First-principles data

crystal; symmetry; functional; result
La₅Pt₂Au₂; Cmce, No. 64; r2SCAN; "conventional cell volume 1003 Å³; number of formula units Z 4; volume per atom 27.86 Å³"
Ti₃Ge; Pm3̄n, No. 223; PBEsol; "conventional cell volume 124.0 Å³; number of atoms in the cell 8"
Hf₂Ti₂O; P4/mmm, No. 123; r2SCAN; "conventional cell volume 80.43 Å³; number of formula units Z 1; volume per atom 16.09 Å³"
YCoAl₂; Cmcm, No. 63; r2SCAN; "conventional cell volume 282.5 Å³; number of atoms in the cell 16"